r2SCAN gives AsLa2Ni4Sb3 (space group P-4m2) a lanthanum electric field gradient (Vzz) of 0.74 ×10²¹ V/m², a ηQ(La) of 0.71, an absolute value of the nuclear quadrupole coupling constant of lanthanum of 3.69 MHz, a highest La NQR frequency of 0.748 MHz, an arsenic electric field gradient (Vzz) of -11.7 ×10²¹ V/m² and a ηQ(As) of 0.00.

r2SCAN predicts that Au2Ca2Mg3 (space group C2/m) has a calcium electric field gradient (Vzz) of -1.78 ×10²¹ V/m², a ηQ(Ca) of 0.70, an absolute value of the nuclear quadrupole coupling constant of calcium of 1.76 MHz and a highest Ca NQR frequency of 0.357 MHz.

r2SCAN predicts that IO8P2Rb (space group C2/m) has an iodine electric field gradient (Vzz) of -14.6 ×10²¹ V/m², a ηQ(I) of 0.13, an absolute value of the nuclear quadrupole coupling constant of iodine of 242 MHz and a highest I NQR frequency of 72.4 MHz.

r2SCAN+rVV10 gives MnS6Ti2 (space group C2/m) a manganese electric field gradient (Vzz) of -1.59 ×10²¹ V/m², a ηQ(Mn) of 0.80, an absolute value of the nuclear quadrupole coupling constant of manganese of 12.7 MHz, a highest Mn NQR frequency of 3.46 MHz, a titanium electric field gradient (Vzz) of -1.50 ×10²¹ V/m² and a ηQ(Ti) of 0.17.

r2SCAN+rVV10 gives C13H11NO5 (space group P-1) a nitrogen electric field gradient (Vzz) of 2.42 ×10²¹ V/m², a ηQ(N) of 0.39, an absolute value of the nuclear quadrupole coupling constant of nitrogen of 1.19 MHz and a highest N NQR frequency of 1.01 MHz.

r2SCAN+rVV10 predicts that K2S3Te (space group P21/c) has a tellurium electric field gradient (Vzz) of -36.8 ×10²¹ V/m² and a ηQ(Te) of 0.05.

r2SCAN gives CoKRhSe3 (space group P21/m) a potassium electric field gradient (Vzz) of -1.30 ×10²¹ V/m², a ηQ(K) of 0.55, an absolute value of the nuclear quadrupole coupling constant of potassium of 1.90 MHz, a highest K NQR frequency of 0.996 MHz, a cobalt electric field gradient (Vzz) of -4.46 ×10²¹ V/m² and a ηQ(Co) of 0.53.

r2SCAN gives AlCu5Zn (space group Cmcm) a zinc electric field gradient (Vzz) of -4.99 ×10²¹ V/m², a ηQ(Zn) of 0.87, an absolute value of the nuclear quadrupole coupling constant of zinc of 14.7 MHz, a highest Zn NQR frequency of 3.98 MHz, an aluminum electric field gradient (Vzz) of 3.31 ×10²¹ V/m² and a ηQ(Al) of 0.26.